r²SCAN, quasi-harmonic to first order, at constant pressure, with the electrons' part, if any predicts that yttrium gallium oxide (Y3GaO6) (space group Cmc21, #36) has a constant-pressure heat capacity Cp at room temperature computed with the r2SCAN functional of 199 J/(mol K).

r²SCAN+rVV10 gives cesium molybdenum telluride (CsMo3Te3) (space group P63/m, #176) a ΔE_hull of 0.0 meV/atom, an E_coh per atom of 4.36 eV atom⁻¹, an electronic density of states at the Fermi level N(EF) of 0.12 per eV per atom, an unrenormalised electronic heat capacity coefficient of 2.03 mJ/(mol K²), a density of 6.53 g/cm^3 and a formation energy per atom including spin-orbit coupling of -0.601 eV atom⁻¹.

r2SCAN gives intermetallic Ba6Ag5Au (space group Cmmm, #65) a ΔE_hull of 37 meV/atom, an E_coh per atom of 2.82 eV atom⁻¹, an electronic density of states at the Fermi level N(EF) of 0.93 per eV per atom, an unrenormalised electronic heat capacity coefficient of 26.4 mJ/(mol K²), a density of 6.44 g/cm^3 and a formation energy per atom including spin-orbit coupling of -0.316 eV atom⁻¹.

r²SCAN+U predicts that MoO2Te (space group P-1, #2) has a heat capacity Cv at 50 K of 20.0 J/(mol K), a heat capacity Cv at 100 K of 41.2 J/(mol K), a heat capacity Cv at 200 K of 70.4 J/(mol K), a heat capacity Cv at 298 K of 83.6 J/(mol K), a heat capacity Cv at 600 K of 95.2 J/(mol K) and a heat capacity Cv at 1000 K of 98.0 J/(mol K).

r²SCAN+rVV10 predicts that magnesium manganese telluride (MgMn2Te4) (space group Fd-3m, #227) has a heat capacity Cv at 50 K of 77.7 J/(mol K), a heat capacity Cv at 100 K of 128.8 J/(mol K), a heat capacity Cv at 200 K of 159.6 J/(mol K), a heat capacity Cv at 298 K of 167.3 J/(mol K), a heat capacity Cv at 600 K of 172.9 J/(mol K) and a heat capacity Cv at 1000 K of 174.3 J/(mol K).

r²SCAN+rVV10 predicts that rubidium manganese selenide (Rb2MnSe2) (space group Ibam, #72) has a vibrational entropy S_vib at T = 50 K of 43.0 J/(mol K), a vibrational entropy S_vib at T = 100 K of 101.0 J/(mol K), a vibrational entropy S_vib at T = 200 K of 177.0 J/(mol K), a vibrational entropy S_vib at T = 298 K of 224.5 J/(mol K), a vibrational entropy S_vib at T = 600 K of 310.5 J/(mol K) and a vibrational entropy S_vib at T = 1000 K of 374.0 J/(mol K).

PET-MAD, harmonic, on a structure that the potential relaxed and DFT didn't gives La2Mg3N4 (space group P21/m) an upper-to-lower edge frequency ratio of the lowest phonon band gap (machine-learning potential, 1 if no gap) of 1, an EZP (ML potential) of 57.8 meV/atom and a harmonic lattice entropy at 298 K from ML force field phonons of 191.7 J/(mol K).

r2SCAN gives chalcopyrite AgAlSe2 (space group I-42d) a vibrational entropy S_vib at T = 50 K of 28.4 J/(mol K), a vibrational entropy S_vib at T = 100 K of 63.6 J/(mol K), a vibrational entropy S_vib at T = 200 K of 116.0 J/(mol K), a vibrational entropy S_vib at T = 298 K of 151.6 J/(mol K), a vibrational entropy S_vib at T = 600 K of 218.4 J/(mol K) and a vibrational entropy S_vib at T = 1000 K of 268.8 J/(mol K).